Simulation summary

We ran DFT (r2SCAN) on rhombohedral Ag3 Bi3 Ge1 S8 (R-3m) and found that its energy above the hull (EAH) is 74 meV per atom, its atomisation energy per atom is 3.14 eV atom⁻¹, its volumetric mass density is 6.18 g/cm³ and its energy of formation including the spin-orbit interaction is -0.216 eV atom⁻¹.
When monoclinic Li5 O5 Sb1 (C2/m) is calculated with PBEsol+D3(BJ) (remark: doubtful: it includes the strain energy of another functional's geometry), the formation enthalpy is -1.99 eV atom⁻¹.
When tetragonal Ge3 Ni4 Y2 Zn1 (P-4m2) is calculated with DFT (r2SCAN), the occupation n_4d per Y atom is 2.2, the centroid of the occupied Y 4d PDOS (EF = 0) is -2.63 eV, the occupation n_3d per Ni atom is 8.9, the centroid of the occupied Ni 3d PDOS (EF = 0) is -2.00 eV, the occupation n_3d per Zn atom is 9.9 and the centroid of the occupied Zn 3d PDOS (EF = 0) is -7.39 eV.
We ran HSE06 with spin–orbit coupling on orthorhombic Ba2 Bi1 Sb1 Zn1 (Cmc2₁) and found that its σ/τ (undoped, 300 K) is 0.0053 ×10¹⁸ per Ω m s, its σ/τ (undoped, 600 K) is 0.15 ×10¹⁸ per Ω m s and its σ/τ (undoped, 900 K) is 0.62 ×10¹⁸ per Ω m s.
We ran r2SCAN+U on monoclinic Cu₂Zn(PO₄)(OH)₃·2H₂O (P2₁/c) and found that its shortest H–O bond length is 0.97 Å, its shortest P–O bond length is 1.54 Å, its shortest Cu–O bond length is 1.93 Å and its shortest Zn–O bond length is 1.93 Å.
When tetragonal Si7 Sn3 (I-4m2) (+3% uniaxial deformation along [110], cell otherwise fixed) is calculated with DFT (r2SCAN), the ΔE vs. the undeformed cell is 8.110 meV per atom and the σ (uniaxial, tension positive) is 3.588 GPa.
When orthorhombic Cs1 H1 Po1 (Amm2) is calculated with hybrid DFT (HSE06), the calculated electronic band gap Eg with SOC included is 0.00 eV.
We ran r2SCAN+rVV10 on Ag2CuSnTe4 (I-42m) and found that its formation enthalpy is -0.11 eV atom⁻¹.
We ran r2SCAN+rVV10 with HSE06 band edges on the hexagonal BN(0001)/rhombohedral GeTe(11-20) heterojunction and found that its valence band offset (BN relative to GeTe) is -2.29 eV and its conduction band offset (BN relative to GeTe) is 2.52 eV.
We ran PET-OMAD-S (machine-learned potential) on tetragonal C1 Ge4 Si5 (I-4m2) and found that its elastic stiffness coefficient c44 is 64.16 GPa, its ν_VRH is 0.258, its Vickers hardness predicted by an empirical model is 8.007 GPa, its polycrystalline longitudinal sound velocity is 6.402 km s⁻¹, its transverse elastic wave velocity in the polycrystal is 3.657 km s⁻¹ and its Debye temperature from elastic wave velocities is 457.0 K.
We ran DFT (r2SCAN) on tetragonal Pd5 Ta1 Zn1 (P4/mmm) and found that its DOS at EF is 0.19 per eV per atom.
When tetragonal N1 Ti2 V1 Zn1 (P4/mmm) is calculated with DFT (r2SCAN), the Im ε_inter at ħω = 3 eV is 13 and the Im ε_inter at ħω = 5 eV is 6.7.